r2SCAN meta-GGA gives CaPd4Ge2 (space group P42/mnm) a unscreened plasma energy of free electrons of 4.45 eV, a least unscreened plasma energy over polarisations of 4.05 eV, a lowest plasmon of 12.55 eV, a plasmonic quality −ε1/ε2 at 633 nm of 0.68, a sunlight absorbed by an opaque piece of 36 % and a daylight through a 10 nm film of 30 %.